Computed values

| formula | space group | functional | result |
|---|---|---|---|
| RuRhNiAl3 | P4mm | PBEsol | unit cell volume (6 atoms) 76.29 Å³ |
| FeNi$_2$Pd$_3$ intermetallic | Cmmm | r2SCAN | volume of the conventional unit cell (Z = 2) 157.8 Å³; volume per atom 13.15 Å³ |
| WLaBaNaO$_6$ | F$\bar{4}$3m | HSE06 | conventional cell volume 623.7 Å³; number of formula units Z 4 |
| AlInAsSb | Pm | PBE | volume of the conventional unit cell 237.8 Å³; number of atoms in the cell 8 |
| Hg$_2$Cd$_3$SSe$_4$ | R3m | BEEF-vdW | unit cell volume (hexagonal axes) 908.3 Å³; number of formula units Z 3 |
| SnPb$_2$Se$_2$Te | P3m1 | BEEF-vdW | volume of the unit cell (Z = 1) 191.9 Å³ |
| Ni$_3$GeBiS$_2$ | R$\bar{3}$m | r2SCAN | cell volume (hexagonal axes) 346.1 Å³; number of formula units Z 3; volume per atom 16.48 Å³ |
| titanium monosilicide (TiSi) | Fm$\bar{3}$m | LDA | unit cell volume (Z = 4) 124.9 Å³ |
| RuCuTi$_2$ intermetallic | P4/mmm | PET-OMat-S (machine-learned potential) | unit cell volume (Z = 1) 58.31 Å³ |
| Ni$_6$Ge$_2$Si | P$\bar{6}$2m | PET-OMat-S (machine-learned potential) | volume of the unit cell 105.6 Å³; number of atoms in the cell 9; volume per atom 11.73 Å³ |
| Ti$_2$Li$_6$B$_6$F$_5$ | R$\bar{3}$m | PBE | unit-cell volume (hexagonal axes) 505.6 Å³; number of formula units Z 3 |
| HfAg$_2$BeTe$_3$Se | P1 | PBEsol | volume of the conventional unit cell 220.3 Å³; number of formula units Z 1; volume per atom 27.54 Å³ |
| Mg$_3$Ti$_2$Ru intermetallic | P4/mmm | r2SCAN | unit-cell volume 110.9 Å³; number of formula units Z 1; volume per atom 18.48 Å³ |
| bismuth gallium oxide BiGaO$_3$ | R$\bar{3}$c | PBEsol | cell volume V (hexagonal axes) 347.8 Å³; number of formula units Z 6 |
| rubidium rhenium oxide Rb$_3$ReO$_5$ | P2$_1$2$_1$2$_1$ | r2SCAN0 | cell volume V 792.4 Å³; number of formula units Z 4; volume per atom 22.01 Å³ |
| Heusler AlZrNi$_2$ | - | MACE-MPA-0 (a learned potential that was trained on PBE), at its own relaxed structure and not DFT's | cell volume V (16 atoms) 230.2 Å³; volume per atom 14.39 Å³ |
| mercury cadmium sulfide HgCdS$_2$ | Cm | PBE | unit cell volume 635.1 Å³; number of formula units Z 6 |
| strontium niobium ruthenium oxide Sr$_8$NbRuO$_{12}$ | R$\bar{3}$ | PBEsol | cell volume V (hexagonal axes) 976.1 Å³; number of atoms in the cell 66 |
| In$_3$P$_2$As | P3m1 | PBEsol | cell volume V 156.7 Å³; number of atoms in the cell 6; volume per atom 26.11 Å³ |
| Gd$_2$SiMoO$_8$ | I$\bar{4}$ | PET-OMat-S (machine-learned potential) | volume of the conventional unit cell (24 atoms) 294.7 Å³ |
| Cs2NaSiSe | P-42m | r2SCAN+rVV10 | cell volume 717.0 Å³; number of formula units Z 4 |
| AlB$_2$P$_3$ | I$\bar{4}$m2 | r2SCAN | cell volume V 171.9 Å³; number of atoms in the cell 12 |
| U4O11 | C2/m | r2SCAN+U | volume of the conventional unit cell 443.7 Å³; number of formula units Z 2; volume per atom 14.79 Å³ |
| BaCo$_2$Al$_9$ intermetallic | P6/mmm | r2SCAN | unit cell volume (Z = 1) 212.3 Å³ |